r2SCAN predicts that hexagonal CuCaSb (space group P6_3/mmc, #194) has an electronic density of states at the Fermi level N(EF) of 0.025 per eV per atom. PBEsol predicts that trigonal Ni4BC (space group P-3m1, #164) (SL with (m, n) = (2, 2)) has a volume of 9 A^3/atom. r2SCAN predicts that hexagonal Rh6WV (space group P-6m2, #187) has a V–Rh nearest-neighbor distance of 2.66 Å, a shortest Rh–Rh bond length of 2.67 Å and a W–Rh nearest-neighbor distance of 2.67 Å. MACE-MPA-0 (machine-learned potential) predicts that hexagonal Al3AgNiPtZr3 (space group P-62m, #189) has a bulk modulus B0 of 122 GPa. r2SCAN gives monoclinic Sn8AuCs7I8O48 (space group C2, #5) an E_form of -1.1 eV per atom. r2SCAN predicts that hexagonal Al6Cu3Sr2 (space group P-62m, #189) has a magnitude of the Cu quadrupole coupling constant of 6.62 MHz and a max. NQR freq. (Cu) of 3.62 MHz. r2SCAN gives tetragonal GaNiTa4(221) surface (space group P4/mcc, #124) (without spin polarization) a surface formation energy of 2.9 J m⁻². r2SCAN, by a search for non-collinear orders gives rhombohedral NiBa2SbO6 (space group R-3m, #166) a M_tot (noncollinear) of 0.00 μB per formula unit. r2SCAN+rVV10 gives amorphous 40.8Ta2O5-26.8SiO2-22.5TiO2-9.9HfO2 (mol%) (remark: a learned potential made the glass; this method failed its lab check; its conductivities tend to be low) an Allen-Feldman thermal conductivity at 300 K of 0.692 W/(m·K) and a thermal diffusivity at 300 K of 0.323 mm²/s. r2SCAN predicts that tetragonal Ga3Ni12Hf (space group P4/mmm, #123) has a saturation magnetisation μ_0M_s of 0.17 T and a spin polarization at the Fermi level of -69 %. r2SCAN predicts that monoclinic Ti4Hf2N3S3 (space group C2/c, #15) has a Ti–N nearest-neighbor distance of 2.13 Å, a Hf–N nearest-neighbor distance of 2.17 Å and a Ti–S nearest-neighbor distance of 2.54 Å. r2SCAN gives Ba2SrO3 (space group P-3m1) a r2SCAN work of adhesion to Ag(001) of 0.36 J m⁻², a γ_int with Ag(001) (r2SCAN) of 1.07 J m⁻² and a r2SCAN wetting ratio with Ag(001) of 0.18. r2SCAN+rVV10 predicts that Rb2Au2TeSe (space group Amm2) has an effective hole mass parallel to a of 0.49 m0, a hole effective mass along the b axis of 0.76 m0 and a mh* along c of 3.2 m0. r2SCAN gives Y2ScGaO (space group P4/mmm) an EFG tensor eigenvalue Vzz for Y of -2.98 ×10²¹ V/m², an Y quadrupolar asymmetry parameter ηQ of 0.18, an EFG tensor eigenvalue Vzz for Sc of -5.41 ×10²¹ V/m², a Sc quadrupolar asymmetry parameter ηQ of 0.00, a magnitude of the Sc quadrupole coupling constant of 28.8 MHz and a max. NQR freq. (Sc) of 6.17 MHz. r2SCAN predicts that orthorhombic AgNi2Y2 (space group Cmmm, #65) has a volume of 19 A^3/atom. r2SCAN with HSE06 band edges gives a tungsten interstitial (W_i) in anatase TiO2 (space group I4_1/amd, #141) (remark: further charges may be stable) a no. of unpaired electrons for defect charge +6 of 0.00, a no. of unpaired electrons for defect charge +5 of 1, a no. of unpaired electrons for defect charge +4 of 0.00 and a no. of unpaired electrons for defect charge +2 of 0.00.